Ba3FGaO4 (#140); r²SCAN; root-mean-square displacement of Ba along one axis at 0 K 0.039 Å; root-mean-square displacement of Ga along one axis at 0 K 0.038 Å; root-mean-square displacement of O along one axis at 0 K 0.068 Å; root-mean-square displacement of F along one axis at 0 K 0.069 Å
B3H2Na3O7 (#62); r²SCAN; root-mean-square displacement of Na along one axis at 0 K 0.065 Å; root-mean-square displacement of H along one axis at 0 K 0.123 Å; root-mean-square displacement of B along one axis at 0 K 0.055 Å; root-mean-square displacement of O along one axis at 0 K 0.061 Å
K3PaPb2S6 (#12); r²SCAN+rVV10; root-mean-square displacement of K along one axis at 0 K 0.063 Å; root-mean-square displacement of Pb along one axis at 0 K 0.039 Å; root-mean-square displacement of Pa along one axis at 0 K 0.031 Å; root-mean-square displacement of S along one axis at 0 K 0.056 Å
Ba3Ga2N4 (#52); r²SCAN; root-mean-square displacement of Ba along one axis at 0 K 0.040 Å; root-mean-square displacement of Ga along one axis at 0 K 0.039 Å; root-mean-square displacement of N along one axis at 0 K 0.063 Å
C5A3 (C5A3); r²SCAN; root-mean-square displacement of Ca along one axis at 0 K 0.049 Å; root-mean-square displacement of Al along one axis at 0 K 0.044 Å; root-mean-square displacement of O along one axis at 0 K 0.057 Å
Cu3Au-type Ir3V; r²SCAN; root-mean-square displacement of V along one axis at 0 K 0.040 Å; root-mean-square displacement of Ir along one axis at 0 K 0.026 Å
GaO3Rh (#148); r²SCAN; root-mean-square displacement of Ga along one axis at 0 K 0.036 Å; root-mean-square displacement of Rh along one axis at 0 K 0.028 Å; root-mean-square displacement of O along one axis at 0 K 0.050 Å
CrF6W (#148); r²SCAN+U; root-mean-square displacement of Cr along one axis at 0 K 0.038 Å; root-mean-square displacement of W along one axis at 0 K 0.030 Å; root-mean-square displacement of F along one axis at 0 K 0.062 Å
ordered Mg0.5Hg0.5S (#160); r²SCAN; root-mean-square displacement of Mg along one axis at 0 K 0.061 Å; root-mean-square displacement of Hg along one axis at 0 K 0.047 Å; root-mean-square displacement of S along one axis at 0 K 0.055 Å
Rb2NiF6 (rubidium hexafluoronickelate(IV)) (#225); r²SCAN+U; root-mean-square displacement of Rb along one axis at 0 K 0.052 Å; root-mean-square displacement of Ni along one axis at 0 K 0.044 Å; root-mean-square displacement of F along one axis at 0 K 0.069 Å
Cu2GeS2Se2Zn (#31); r²SCAN; root-mean-square displacement of Cu along one axis at 0 K 0.052 Å; root-mean-square displacement of Zn along one axis at 0 K 0.048 Å; root-mean-square displacement of Ge along one axis at 0 K 0.040 Å; root-mean-square displacement of Se along one axis at 0 K 0.041 Å; root-mean-square displacement of S along one axis at 0 K 0.050 Å
GaYb (#221); r²SCAN; root-mean-square displacement of Yb along one axis at 0 K 0.038 Å; root-mean-square displacement of Ga along one axis at 0 K 0.049 Å
Al2MgN4Si (#121); r²SCAN; root-mean-square displacement of Mg along one axis at 0 K 0.047 Å; root-mean-square displacement of Al along one axis at 0 K 0.042 Å; root-mean-square displacement of Si along one axis at 0 K 0.038 Å; root-mean-square displacement of N along one axis at 0 K 0.048 Å
B4O8Te (#15); r²SCAN; root-mean-square displacement of B along one axis at 0 K 0.049 Å; root-mean-square displacement of Te along one axis at 0 K 0.033 Å; root-mean-square displacement of O along one axis at 0 K 0.049 Å
Ca4O6Rh (#167); r²SCAN; root-mean-square displacement of Ca along one axis at 0 K 0.047 Å; root-mean-square displacement of Rh along one axis at 0 K 0.030 Å; root-mean-square displacement of O along one axis at 0 K 0.058 Å
Ba2O2RuSe2 (#12); r²SCAN; root-mean-square displacement of Ba along one axis at 0 K 0.038 Å; root-mean-square displacement of Ru along one axis at 0 K 0.035 Å; root-mean-square displacement of O along one axis at 0 K 0.059 Å; root-mean-square displacement of Se along one axis at 0 K 0.042 Å